* CoAsTe in No. 31: PET-OMAD-S (machine-learned potential) lowest zone-center optical phonon frequency (negative if imaginary) 108.3 cm⁻¹, isotropically averaged linear thermal expansion coefficient (TEC) at 300 K 8.307 ×10⁻⁶ K⁻¹, Grüneisen γ(300 K) 1.359, molar heat capacity at constant pressure and 300 K 70.29 J/(mol K), 298.15 K entropy 90.93 J/(mol K)
* AuPO₄ in No. 15: r2SCAN lowest zone-center optical phonon frequency (negative if imaginary) 97.01 cm⁻¹, Grüneisen γ(300 K) 0.231, molar heat capacity at constant pressure and 300 K 97.80 J/(mol K), 298.15 K entropy 105.72 J/(mol K)
* RuHfSi in No. 62: PBEsol lowest zone-center optical phonon frequency (negative if imaginary) 89.60 cm⁻¹, isotropically averaged linear thermal expansion coefficient (TEC) at 300 K 6.132 ×10⁻⁶ K⁻¹, Grüneisen γ(300 K) 1.562, molar heat capacity at constant pressure and 300 K 68.82 J/(mol K), 298.15 K entropy 89.16 J/(mol K)
* ordered Mg₀.₇₅Hg₀.₂₅Se in No. 215: PET-OMAD-S (machine-learned potential) lowest zone-center optical phonon frequency (negative if imaginary) 30.34 cm⁻¹, isotropically averaged linear thermal expansion coefficient (TEC) at 300 K 3.368 ×10⁻⁶ K⁻¹, Grüneisen γ(300 K) 0.325, molar heat capacity at constant pressure and 300 K 46.82 J/(mol K), 298.15 K entropy 77.32 J/(mol K)